Computed values

We ran r²SCAN with hybrid band edges on an a-La₀.₅Si₀.₅O₁.₂₇N₀.₃₂ gate dielectric on GaN (remark: a learned potential made the glass) and found that its valence band offset (VBO, hole barrier) is -0.172 eV.
When trigonal NaCaMoF₆ (space group No. 163) is calculated with r²SCAN+U, the E above hull is 49 meV/atom and the volumetric mass density is 3.48 g/cm³.
When rhombohedral Ag₂NiNpO₆ (space group No. 148) is calculated with r²SCAN+U, the EFG Vzz (Ag) is 4.85 ×10²¹ V/m², the η of the EFG at Ag is 0.00, the EFG Vzz (Ni) is 0.12 ×10²¹ V/m², the η of the EFG at Ni is 0.00, the magnitude of e²qQ/h at the Ni site is 0.456 MHz and the highest pure quadrupole resonance frequency of nickel is 0.228 MHz.
When the monoclinic NbSe₃(101̄) surface (space group No. 11) is calculated with r²SCAN+rVV10, the γ_surf is 0.20 J/m^2.